We ran r2SCAN on Sn2Ni20VB6 [Fm-3m, cubic] and found that its volume of the conventional unit cell (Z = 4) is 1160 Å³ and its volume per atom is 10.00 Å³. We ran r²SCAN+rVV10 on Ga2SeS [P6_3mc, hexagonal] and found that its unit cell volume is 184.5 Å³ and its number of formula units Z is 2. We ran PBE on AlIn2GaO6 [R3] and found that its conventional cell volume (hexagonal axes) is 337.1 Å³ and its number of formula units Z is 3. We ran r2SCAN on Os4EuLiP4 [P4/mmm, tetragonal] and found that its cell volume (Z = 1) is 163.6 Å³. When B1 YN is calculated with PBE+D3(BJ), the unit cell volume is 115.4 Å³ and the number of formula units Z is 4. We ran PET-MAD-S 1.6 (machine-learned potential) on Ag2ClBr [Imma, orthorhombic] and found that its unit cell volume is 731.6 Å³, its number of formula units Z is 8 and its volume per atom is 22.86 Å³. We ran r2SCAN on FeTi2Hf [Immm, orthorhombic] and found that its unit-cell volume is 129.0 Å³, its number of atoms in the cell is 8 and its volume per atom is 16.12 Å³. We ran optPBE-vdW on CdPb5Se6 [C2/m, monoclinic] and found that its unit-cell volume is 705.2 Å³ and its number of formula units Z is 2. When Al2Ca [R-3m, rhombohedral] is calculated with PBEsol, the cell volume (hexagonal axes) is 210.7 Å³ and the number of atoms in the cell is 9. We ran HSE06 on MgMnC2O6 [R-3] and found that its volume of the unit cell (hexagonal axes) is 295.4 Å³ and its number of atoms in the cell is 30. We ran r²SCAN+D4 on BiAgF5 [C2/c, monoclinic] and found that its unit cell volume is 489.7 Å³, its number of formula units Z is 4 and its volume per atom is 17.49 Å³. When Sc2Se [P-3m1, trigonal] is calculated with r²SCAN+rVV10, the volume of the conventional unit cell (Z = 3) is 203.1 Å³. When HfPbSe3 [P-1, triclinic] is calculated with r2SCAN (remark: doubtful: two programs disagree under PBEsol), the cell volume V (Z = 2) is 286.8 Å³. We ran r²SCAN+rVV10 on BaCa2SnI8 [P2/m] and found that its cell volume V (Z = 1) is 524.3 Å³ and its volume per atom is 43.69 Å³. When Fe5Ta3B2 [P4/mbm, tetragonal] is calculated with r2SCAN, the unit cell volume (20 atoms) is 226.8 Å³. When In5Ag4Au2Sn [Cm, monoclinic] is calculated with PBEsol, the cell volume (24 atoms) is 494.5 Å³ and the volume per atom is 20.61 Å³. We ran AM05 on Ti3HfO8 [Immm, orthorhombic] and found that its unit cell volume is 260.9 Å³, its number of formula units Z is 2 and its volume per atom is 10.87 Å³. We ran PET-OMat-S (machine-learned potential) on GaAl3N3As [Amm2, orthorhombic] and found that its volume of the unit cell is 215.1 Å³ and its number of formula units Z is 2. When EuMnO3 [Pnma] is calculated with r²SCAN+D4, the unit cell volume is 223.4 Å³, the number of formula units Z is 4 and the volume per atom is 11.17 Å³. We ran GFN1-xTB (tight binding) on SnGe [P6_3mc, hexagonal] and found that its cell volume is 113.1 Å³ and its number of formula units Z is 2. We ran PBEsol on SrEuAsI [R3m, rhombohedral] and found that its unit cell volume (hexagonal axes) is 390.8 Å³, its number of formula units Z is 3 and its volume per atom is 32.56 Å³. When Ag3TlS2 [C2/m, monoclinic] is calculated with PBE, the unit cell volume (Z = 4) is 583.9 Å³. We ran rigid-ion Morse (force field) on Zr2BaSrO6 [P4/mmm, tetragonal] and found that its volume of the unit cell is 145.8 Å³ and its number of formula units Z is 1. We ran r2SCAN on W6VO12 [R-3, rhombohedral] and found that its volume of the conventional unit cell (hexagonal axes, 114 atoms) is 1469 Å³. We ran HSE06 on Ge5Si3 [R3m, rhombohedral] and found that its unit cell volume (hexagonal axes) is 522.3 Å³ and its number of formula units Z is 3. We ran PBEsol on Mg2H4MoWO10 [P1, triclinic] and found that its cell volume V is 212.6 Å³ and its number of formula units Z is 1. When WC-type VN [P-6m2, hexagonal] is calculated with GFN1-xTB (tight binding), the unit cell volume is 15.58 Å³, the number of atoms in the cell is 2 and the volume per atom is 7.789 Å³. We ran PET-OMAD-S (machine-learned potential) on Ru [Fm-3m] and found that its unit cell volume (4 atoms) is 53.49 Å³. When Sn2CuHf6 [P-62m, hexagonal] is calculated with r²SCAN+rVV10, the volume of the unit cell (9 atoms) is 186.0 Å³. When YScCu2O4 [P-3m1] is calculated with PBEsol, the unit-cell volume (8 atoms) is 111.0 Å³ and the volume per atom is 13.87 Å³. We ran r2SCAN on Ga2Mn3Tm3Si [P-62m, hexagonal] and found that its unit cell volume (Z = 1) is 172.5 Å³ and its volume per atom is 19.17 Å³. When Nb2MnS4 [P-3m1, trigonal] is calculated with r²SCAN+rVV10, the cell volume (7 atoms) is 121.0 Å³ and the volume per atom is 17.28 Å³.